Crystal, Theory, Result
cubic LaNi2(110) grown on orthorhombic CaTiO3(100), r²SCAN+rVV10, minimum distance across the interface d_min 1.90 Å; interface dipole -1.57 eV
I41md TaAs(001) on I4/mcm W5Si3(100), r²SCAN+rVV10, minimum distance across the interface d_min 2.61 Å
cubic Cu(100) grown on monoclinic AsS2(100), r²SCAN+rVV10, minimum distance across the interface d_min 2.16 Å; interface dipole -0.243 eV
Fm-3m Ag(111) on C2221 BaNb2O6(010), r²SCAN+rVV10, minimum distance across the interface d_min 2.40 Å; interface dipole 0.561 eV
Pnnm CuSe2(010) on P-3m1 MgI2(0001), r²SCAN+rVV10, minimum distance across the interface d_min 3.77 Å; interface dipole 0.199 eV
hexagonal MoN(10-10) grown on orthorhombic InGaN2(100) [wurtzite (11-20)], r²SCAN+rVV10, minimum distance across the interface d_min 1.86 Å; interface dipole 1.14 eV
cubic Cu3NbS4(100) grown on tetragonal Cu2HgGeS4(001), r²SCAN+rVV10, minimum distance across the interface d_min 2.25 Å
cubic Ta(110) grown on cubic GaSb(110), r²SCAN+rVV10, minimum distance across the interface d_min 2.64 Å; interface dipole 0.69 eV
cubic Cu3TaTe4(110) grown on cubic AlSb(110), r²SCAN+rVV10, minimum distance across the interface d_min 2.53 Å
trigonal IrGe4(0001) grown on cubic ZnRh2O4(111), r²SCAN+rVV10, minimum distance across the interface d_min 1.91 Å
"cubic MgAl2O4(100) grown on cubic CoAl2O4(100), fit 2", r²SCAN+rVV10, minimum distance across the interface d_min 1.91 Å
orthorhombic Cu3Sn(021) grown on hexagonal MoSe2(0001), r²SCAN+rVV10, minimum distance across the interface d_min 2.54 Å; interface dipole 0.05 eV
P63/mmc NiAs(10-11) on Pnnm InS(100), r²SCAN+rVV10, minimum distance across the interface d_min 2.18 Å
cubic Fe(110) grown on rhombohedral GeTe(11-20), r²SCAN+rVV10, minimum distance across the interface d_min 2.35 Å; interface dipole 0.26 eV
tetragonal Ta2Ni(110) grown on tetragonal ZrSiO4(110), r²SCAN+rVV10, minimum distance across the interface d_min 2.07 Å; interface dipole -0.338 eV
"TaN(10-10) [P-62m] grown on cubic BN(111)B, fit 3", r²SCAN+rVV10, minimum distance across the interface d_min 1.37 Å